Computed values

Ta$_5$N$_3$ in #4 | r²SCAN | cell volume (64 atoms): 821.1 Å³
CdBeSSe in Cm | PET-OMat-S (machine-learned potential) | cell volume (Z = 6): 511.6 Å³ | volume per atom: 21.32 Å³
Pt$_2$Se$_3$Te in #156 | optPBE-vdW | cell volume: 138.1 Å³ | number of formula units Z: 1
Al$_3$Hf$_2$Sc$_2$ in #191 | PBEsol | cell volume (Z = 1): 134.6 Å³